Simulation summary

At the PET-OMAD-S (machine-learned potential) level, MgYCu3Ag (R3m) shows a conventional cell volume (hexagonal axes) of 290.8 Å³, a number of formula units Z of 3 and a volume per atom of 16.16 Å³.
According to r2SCAN+rVV10, tetragonal ThAsPo3 (P4/nmm, #129) has a cell volume of 325.3 Å³ and a number of atoms in the cell of 10.
At the r2SCAN level, orthorhombic La2Zr2O7 (Cmc21, #36) shows a cell volume V of 652.1 Å³ and a number of atoms in the cell of 44.
According to r2SCAN, chalcopyrite-type NaPN2 has a unit cell volume of 171.7 Å³ and a number of formula units Z of 4.
According to PBEsol, tetragonal Pd4Te (P-421c, #114) has a volume of the conventional unit cell (10 atoms) of 166.6 Å³ and a volume per atom of 16.66 Å³.
According to r2SCAN, Zr3Al (Pmmn) has a unit cell volume of 169.9 Å³ and a number of atoms in the cell of 8.
According to r2SCAN, β-PdH has a conventional cell volume (Z = 4) of 68.96 Å³ and a volume per atom of 8.620 Å³.
According to r2SCAN+SOC, orthorhombic BaCa2Zn2 (Cmmm, #65) has a unit cell volume (10 atoms) of 335.3 Å³.
According to PBEsol, trigonal ordered CuS0.5Se0.5 (P3m1, #156) has a unit cell volume (12 atoms) of 211.3 Å³.
According to PET-MAD-S 1.6 (machine-learned potential), Zn2Cd2S2SeTe (Pm) has a volume of the unit cell of 202.8 Å³ and a number of formula units Z of 1.
According to HSEsol, BaYAlTiO6 (Cm) has a cell volume of 444.8 Å³ and a number of formula units Z of 4.
According to r2SCAN+rVV10, In2AlSb3 (I-4m2) has a conventional cell volume (12 atoms) of 392.3 Å³.